calcium aluminum tin hydride (CaAlSnH) (space group P3m1) by hybrid DFT (HSE06) → volume of the unit cell (4 atoms) 82.56 Å³
vanadium oxide (V2O5) (space group Fdd2) by DFT (r2SCAN) → volume of the conventional unit cell (56 atoms) 1076 Å³
Na2Os4P2Si2Th (space group I4/mmm) by DFT (r2SCAN) → unit-cell volume (22 atoms) 390.5 Å³
intermetallic La2IrGa10 (space group I4/mmm) by DFT (r2SCAN) → unit cell volume (26 atoms) 506.7 Å³
CoCrO(PO4) (space group Pnma) by r2SCAN+U → unit cell volume 342.7 Å³, number of formula units Z 4, volume per atom 10.71 Å³
indium gallium phosphide (In2Ga3P5) (space group I-4m2) by DFT-PBE → conventional cell volume 459.8 Å³, number of atoms in the cell 20, volume per atom 22.99 Å³
Ac2CoSnO6 (space group C2/m) by r2SCAN+U → unit cell volume (Z = 2) 272.6 Å³, volume per atom 13.63 Å³
sodium silver plutonium chloride (NaAgPuCl5) (space group C2/c) by r2SCAN+U → unit cell volume 949.1 Å³, number of atoms in the cell 32